potassium sodium indium bromide KNaIn2Br8 [I-4m2] / r²SCAN+rVV10 / valence-band separation E_v1 − E_v2 0.00 eV
cesium sodium platinum fluoride CsNaPtF6 [P312] / r2SCAN / valence-band separation E_v1 − E_v2 0.00 eV
C9H18N2O2 [P-1] / r²SCAN+rVV10 / valence-band separation E_v1 − E_v2 0.04 eV
α-BaZr(PO4)2 [C2/m] / r2SCAN / valence-band separation E_v1 − E_v2 0.01 eV
potassium thorium bromide KThBr5 [Cmcm] / r²SCAN+rVV10 / valence-band separation E_v1 − E_v2 0.00 eV
LiAgSb2Se4 [P2/m] / r2SCAN / valence-band separation E_v1 − E_v2 0.68 eV
CsCuS4 [P212121] / r²SCAN+rVV10 / valence-band separation E_v1 − E_v2 0.00 eV
lithium titanium sulfide Li4Ti3S8 [R-3m] / r2SCAN / valence-band separation E_v1 − E_v2 0.00 eV
Bi2 Br1 S4 Sb1 [C2/m] / r²SCAN+rVV10 / valence-band separation E_v1 − E_v2 1.02 eV
C18H26N4O10S2 [P-1] / r²SCAN+rVV10 / valence-band separation E_v1 − E_v2 0.06 eV
zirconium iridium bismuth arsenide Zr2Ir2BiAs [Pm] / r2SCAN / valence-band separation E_v1 − E_v2 0.00 eV
C9H15ClN2O3 [P21] / r²SCAN+rVV10 / valence-band separation E_v1 − E_v2 0.26 eV
rubidium lanthanum platinum oxide RbLaPtO3 [C2/m] / r2SCAN / valence-band separation E_v1 − E_v2 0.26 eV
Mg2 Se1 Te1 [Cm] / r²SCAN+rVV10 / valence-band separation E_v1 − E_v2 0.17 eV
Ba4SrCl10 [I4/m] / r²SCAN+rVV10 / valence-band separation E_v1 − E_v2 0.00 eV
ammonium pentazolate (NH4N5) [Pcca] / r²SCAN+rVV10 / valence-band separation E_v1 − E_v2 0.00 eV
LiPtF5 [C2/c] / r2SCAN / valence-band separation E_v1 − E_v2 0.00 eV
bismuth telluroiodide (BiTeI) [P3m1] / r²SCAN+rVV10 / valence-band separation E_v1 − E_v2 0.65 eV
Cl1 Cu1 P1 [R-3m] / r²SCAN+rVV10 / valence-band separation E_v1 − E_v2 0.00 eV
Cu2Ta4O11 [C2/c] / r2SCAN / valence-band separation E_v1 − E_v2 0.15 eV
barium orthotellurate (Ba3TeO6) [P21/c] / r2SCAN / valence-band separation E_v1 − E_v2 0.00 eV
magnesium bismuth antimonide Mg6Bi3Sb [Cmc21] / r²SCAN+rVV10 / valence-band separation E_v1 − E_v2 0.05 eV
Au1 Cs1 P2 S7 [C2/c] / r²SCAN+rVV10 / valence-band separation E_v1 − E_v2 0.00 eV
C10H10Cl4N4Zn [C2/c] / r²SCAN+rVV10 / valence-band separation E_v1 − E_v2 0.00 eV